First-principles data

AcSrTl2 (Fm-3m) was studied in DFT-r2SCAN, where its unit-cell volume (16 atoms) equals 550.2 Å³. Mg4S2SeTe (Amm2) was studied in WC, where its unit-cell volume equals 414.6 Å³ and its number of atoms in the cell equals 16. Within DFT-r2SCAN, tarapacaite (dipotassium chromate) is found to have a unit-cell volume of 462.6 Å³ and a number of formula units Z of 4. Within PET-MAD-S 1.6 (machine-learned potential), GaMgPdY (F-43m) is found to have a unit-cell volume of 311.0 Å³ and a number of formula units Z of 4.